Simulation summary

crystal & space group & case & functional & remark & result \\
\hline
BaZnPF & P4/nmm & hole transport & HSE06 with spin–orbit coupling & - & S (600 K, doping 1e+18 cm⁻³) 661 μV/K; S (600 K, doping 1e+19 cm⁻³) 463 μV/K; S (600 K, doping 1e+20 cm⁻³) 266 μV/K; S (600 K, doping 1e+21 cm⁻³) 78 μV/K \\
Ge4As2Te7 & R-3m & electron transport & r2SCAN with spin–orbit coupling & The undoped crystal's own electrons and holes change the coefficient by 10 μV/K or more up to 10¹⁹ per cm³ at 300 K, up to 10²⁰ at 600 K and up to 10²⁰ at 900 K, and the second set's often at heavier doping and lower temperature too. Those values, of which some even have their sign reversed, hang on the gap, and on giving electrons and holes the same relaxation time. r2SCAN can close a real gap & S (600 K, doping 1e+20 cm⁻³) -150 μV/K \\
MgCdTe2 & P3m1 & holes & r2SCAN with spin–orbit coupling & The undoped crystal's own electrons and holes change the coefficient by 10 μV/K or more up to 10¹⁸ per cm³ at 900 K, and the second set's often at heavier doping and lower temperature too. Those values hang on the gap, and on giving electrons and holes the same relaxation time. r2SCAN usually makes a gap too narrow. HSE06 gives these bands a gap of 1.52 eV & S (600 K, doping 1e+18 cm⁻³) 640 μV/K; S (600 K, doping 1e+19 cm⁻³) 442 μV/K; S (600 K, doping 1e+20 cm⁻³) 247 μV/K; S (600 K, doping 1e+21 cm⁻³) 81 μV/K \\
bismuthinite (bismuth trisulfide) & Pnma & electron transport & HSE06 with spin–orbit coupling & - & S (600 K, doping 1e+18 cm⁻³) -552 μV/K; S (600 K, doping 1e+19 cm⁻³) -354 μV/K; S (600 K, doping 1e+20 cm⁻³) -164 μV/K; S (600 K, doping 1e+21 cm⁻³) -43 μV/K \\
Sr2SiSe2S2 & P2_1/m & hole transport & r2SCAN with spin–orbit coupling & - & S (600 K, doping 1e+18 cm⁻³) 588 μV/K; S (600 K, doping 1e+19 cm⁻³) 391 μV/K; S (600 K, doping 1e+20 cm⁻³) 205 μV/K; S (600 K, doping 1e+21 cm⁻³) 61 μV/K \\
InGa5As4 & R3m & hole transport & HSE06 with spin–orbit coupling & - & S (600 K, doping 1e+20 cm⁻³) 0 μV/K; S (600 K, doping 1e+21 cm⁻³) 3 μV/K \\
Ga2GeO4 & Ama2 & electrons & r2SCAN with spin–orbit coupling & - & S (600 K, doping 1e+18 cm⁻³) -752 μV/K; S (600 K, doping 1e+19 cm⁻³) -554 μV/K; S (600 K, doping 1e+20 cm⁻³) -359 μV/K; S (600 K, doping 1e+21 cm⁻³) -184 μV/K \\
huntite-type dysprosium aluminoborate & - & electron transport & r2SCAN with spin–orbit coupling & - & S (600 K, doping 1e+18 cm⁻³) -761 μV/K; S (600 K, doping 1e+19 cm⁻³) -563 μV/K; S (600 K, doping 1e+20 cm⁻³) -365 μV/K; S (600 K, doping 1e+21 cm⁻³) -165 μV/K \\
PbSnTe2 & R-3m & hole transport & HSE06 with spin–orbit coupling & - & S (600 K, doping 1e+18 cm⁻³) 72 μV/K; S (600 K, doping 1e+19 cm⁻³) 221 μV/K; S (600 K, doping 1e+20 cm⁻³) 182 μV/K; S (600 K, doping 1e+21 cm⁻³) 77 μV/K \\
WO3 & Pbcm & holes & r2SCAN with spin–orbit coupling & - & S (600 K, doping 1e+18 cm⁻³) 783 μV/K; S (600 K, doping 1e+19 cm⁻³) 585 μV/K; S (600 K, doping 1e+20 cm⁻³) 387 μV/K; S (600 K, doping 1e+21 cm⁻³) 193 μV/K \\
Hg3SiS2F6 & P-3m1 & holes & r2SCAN with spin–orbit coupling & - & S (600 K, doping 1e+18 cm⁻³) 819 μV/K; S (600 K, doping 1e+19 cm⁻³) 620 μV/K; S (600 K, doping 1e+20 cm⁻³) 422 μV/K; S (600 K, doping 1e+21 cm⁻³) 227 μV/K \\
PdSiSe3 & C2/m & electron transport & r2SCAN with spin–orbit coupling & The undoped crystal's own electrons and holes change the coefficient by 10 μV/K or more up to 10¹⁸ per cm³ at 900 K, and the second set's often at heavier doping and lower temperature too. Those values hang on the gap, and on giving electrons and holes the same relaxation time. r2SCAN usually makes a gap too narrow & S (600 K, doping 1e+18 cm⁻³) -580 μV/K; S (600 K, doping 1e+19 cm⁻³) -383 μV/K; S (600 K, doping 1e+20 cm⁻³) -202 μV/K; S (600 K, doping 1e+21 cm⁻³) -82 μV/K \\
La3ONSe2 & C2/m & electron transport & r2SCAN with spin–orbit coupling & - & S (600 K, doping 1e+18 cm⁻³) -634 μV/K; S (600 K, doping 1e+19 cm⁻³) -437 μV/K; S (600 K, doping 1e+20 cm⁻³) -250 μV/K; S (600 K, doping 1e+21 cm⁻³) -106 μV/K \\
K2AuP & Cmcm & electrons & HSE06 with spin–orbit coupling & - & S (600 K, doping 1e+18 cm⁻³) -475 μV/K; S (600 K, doping 1e+19 cm⁻³) -281 μV/K; S (600 K, doping 1e+20 cm⁻³) -118 μV/K \\
Cu2ZnSnSe4 & I-42m & holes & r2SCAN with spin–orbit coupling & The undoped crystal's own electrons and holes change the coefficient by 10 μV/K or more up to 10¹⁹ per cm³ at 300 K, up to 10²⁰ at 600 K and up to 10²⁰ at 900 K, and the second set's often at heavier doping and lower temperature too. Those values, of which some even have their sign reversed, hang on the gap, and on giving electrons and holes the same relaxation time. r2SCAN usually makes a gap too narrow. HSE06 gives these bands a gap of 0.57 eV & S (600 K, doping 1e+18 cm⁻³) -62 μV/K; S (600 K, doping 1e+19 cm⁻³) 8 μV/K; S (600 K, doping 1e+20 cm⁻³) 224 μV/K; S (600 K, doping 1e+21 cm⁻³) 113 μV/K \\
SrIn2Se2S2 & Cccm & electrons & HSE06 with spin–orbit coupling & - & S (600 K, doping 1e+18 cm⁻³) -486 μV/K; S (600 K, doping 1e+19 cm⁻³) -300 μV/K; S (600 K, doping 1e+20 cm⁻³) -171 μV/K; S (600 K, doping 1e+21 cm⁻³) -58 μV/K \\
SrZn2As2 & P-3m1 & hole transport & HSE06 with spin–orbit coupling & - & S (600 K, doping 1e+18 cm⁻³) 487 μV/K; S (600 K, doping 1e+19 cm⁻³) 298 μV/K; S (600 K, doping 1e+20 cm⁻³) 141 μV/K; S (600 K, doping 1e+21 cm⁻³) 55 μV/K \\
BiPdSbO6 & P-31c & electron transport & r2SCAN with spin–orbit coupling & The undoped crystal's own electrons and holes change the coefficient by 10 μV/K or more up to 10¹⁸ per cm³ at 900 K, and the second set's often at heavier doping and lower temperature too. Those values hang on the gap, and on giving electrons and holes the same relaxation time. r2SCAN usually makes a gap too narrow. HSE06 gives these bands a gap of 2.10 eV & S (600 K, doping 1e+18 cm⁻³) -754 μV/K; S (600 K, doping 1e+19 cm⁻³) -555 μV/K; S (600 K, doping 1e+20 cm⁻³) -356 μV/K; S (600 K, doping 1e+21 cm⁻³) -155 μV/K \\
lanthanum hydride oxide & P4/nmm & hole transport & HSE06 with spin–orbit coupling & - & S (600 K, doping 1e+18 cm⁻³) 571 μV/K; S (600 K, doping 1e+19 cm⁻³) 374 μV/K; S (600 K, doping 1e+20 cm⁻³) 187 μV/K \\
BIT & Cc & hole transport & r2SCAN with spin–orbit coupling & The holes are so heavy that they may hop rather than move in bands, which the calculation assumes & S (600 K, doping 1e+18 cm⁻³) 768 μV/K; S (600 K, doping 1e+19 cm⁻³) 570 μV/K; S (600 K, doping 1e+20 cm⁻³) 372 μV/K; S (600 K, doping 1e+21 cm⁻³) 177 μV/K \\
orpiment (diarsenic trisulfide) & - & electron transport & r2SCAN with spin–orbit coupling & - & S (600 K, doping 1e+18 cm⁻³) -714 μV/K; S (600 K, doping 1e+19 cm⁻³) -515 μV/K; S (600 K, doping 1e+20 cm⁻³) -318 μV/K; S (600 K, doping 1e+21 cm⁻³) -126 μV/K \\
Cu2MoO4 & Fddd & electron transport & HSE06 with spin–orbit coupling & - & S (600 K, doping 1e+18 cm⁻³) -776 μV/K; S (600 K, doping 1e+19 cm⁻³) -577 μV/K; S (600 K, doping 1e+20 cm⁻³) -380 μV/K; S (600 K, doping 1e+21 cm⁻³) -187 μV/K \\
Sc3O3(PO4) & R3m & electron transport & HSE06 with spin–orbit coupling & - & S (600 K, doping 1e+18 cm⁻³) -796 μV/K; S (600 K, doping 1e+19 cm⁻³) -598 μV/K; S (600 K, doping 1e+20 cm⁻³) -399 μV/K; S (600 K, doping 1e+21 cm⁻³) -196 μV/K \\
thorium triselenide & P2_1/m & electron transport & r2SCAN with spin–orbit coupling & - & S (600 K, doping 1e+18 cm⁻³) -650 μV/K; S (600 K, doping 1e+19 cm⁻³) -452 μV/K; S (600 K, doping 1e+20 cm⁻³) -258 μV/K; S (600 K, doping 1e+21 cm⁻³) -93 μV/K \\
K2AgTaS4 & Fddd & electron transport & r2SCAN with spin–orbit coupling & - & S (600 K, doping 1e+18 cm⁻³) -730 μV/K; S (600 K, doping 1e+19 cm⁻³) -532 μV/K; S (600 K, doping 1e+20 cm⁻³) -335 μV/K; S (600 K, doping 1e+21 cm⁻³) -143 μV/K \\
IrGeP & Pmn2_1 & electron transport & r2SCAN with spin–orbit coupling & The undoped crystal's own electrons and holes change the coefficient by 10 μV/K or more up to 10¹⁸ per cm³ at 300 K, up to 10²⁰ at 600 K and up to 10²⁰ at 900 K, and the second set's often at heavier doping and lower temperature too. Those values, of which some even have their sign reversed, hang on the gap, and on giving electrons and holes the same relaxation time. r2SCAN usually makes a gap too narrow. HSE06 gives these bands a gap of 0.45 eV & S (600 K, doping 1e+18 cm⁻³) 90 μV/K; S (600 K, doping 1e+19 cm⁻³) -41 μV/K; S (600 K, doping 1e+20 cm⁻³) -221 μV/K; S (600 K, doping 1e+21 cm⁻³) -81 μV/K \\
Al5Sb3Te3 & Pmm2 & hole transport & r2SCAN with spin–orbit coupling & The undoped crystal's own electrons and holes change the coefficient by 10 μV/K or more up to 10¹⁸ per cm³ at 900 K, and the second set's often at heavier doping and lower temperature too. Those values hang on the gap, and on giving electrons and holes the same relaxation time. r2SCAN usually makes a gap too narrow. HSE06 gives these bands a gap of 1.43 eV & S (600 K, doping 1e+18 cm⁻³) 580 μV/K; S (600 K, doping 1e+19 cm⁻³) 382 μV/K; S (600 K, doping 1e+20 cm⁻³) 188 μV/K; S (600 K, doping 1e+21 cm⁻³) 39 μV/K \\
BaAg2TiSe3S & P1 & electron transport & r2SCAN with spin–orbit coupling & The undoped crystal's own electrons and holes change the coefficient by 10 μV/K or more up to 10¹⁸ per cm³ at 600 K and up to 10¹⁹ at 900 K, and the second set's often at heavier doping and lower temperature too. Those values, of which some even have their sign reversed, hang on the gap, and on giving electrons and holes the same relaxation time. r2SCAN usually makes a gap too narrow. HSE06 gives these bands a gap of 1.33 eV & S (600 K, doping 1e+18 cm⁻³) -656 μV/K; S (600 K, doping 1e+19 cm⁻³) -490 μV/K; S (600 K, doping 1e+20 cm⁻³) -296 μV/K; S (600 K, doping 1e+21 cm⁻³) -133 μV/K \\
Ba4Bi2O & P2_1/m & hole transport & r2SCAN with spin–orbit coupling & The undoped crystal's own electrons and holes change the coefficient by 10 μV/K or more up to 10¹⁸ per cm³ at 600 K and up to 10¹⁹ at 900 K, and the second set's often at heavier doping and lower temperature too. Those values hang on the gap, and on giving electrons and holes the same relaxation time. r2SCAN usually makes a gap too narrow. HSE06 gives these bands a gap of 0.61 eV & S (600 K, doping 1e+18 cm⁻³) 530 μV/K; S (600 K, doping 1e+19 cm⁻³) 349 μV/K; S (600 K, doping 1e+20 cm⁻³) 171 μV/K; S (600 K, doping 1e+21 cm⁻³) 39 μV/K \\
LiSrN & P4_2/mmc & hole transport & HSE06 with spin–orbit coupling & - & S (600 K, doping 1e+18 cm⁻³) 658 μV/K; S (600 K, doping 1e+19 cm⁻³) 460 μV/K; S (600 K, doping 1e+20 cm⁻³) 266 μV/K; S (600 K, doping 1e+21 cm⁻³) 104 μV/K \\
Sr2PdTiO6 & I4/m & electron transport & r2SCAN with spin–orbit coupling & The undoped crystal's own electrons and holes change the coefficient by 10 μV/K or more up to 10¹⁸ per cm³ at 900 K, and the second set's often at heavier doping and lower temperature too. Those values hang on the gap, and on giving electrons and holes the same relaxation time. r2SCAN usually makes a gap too narrow. HSE06 gives these bands a gap of 2.27 eV & S (600 K, doping 1e+18 cm⁻³) -651 μV/K; S (600 K, doping 1e+19 cm⁻³) -454 μV/K; S (600 K, doping 1e+20 cm⁻³) -262 μV/K; S (600 K, doping 1e+21 cm⁻³) -96 μV/K \\
α-PbO2-type germanium oxide & - & hole transport & HSE06 with spin–orbit coupling & - & S (600 K, doping 1e+18 cm⁻³) 780 μV/K; S (600 K, doping 1e+19 cm⁻³) 582 μV/K; S (600 K, doping 1e+20 cm⁻³) 386 μV/K; S (600 K, doping 1e+21 cm⁻³) 212 μV/K \\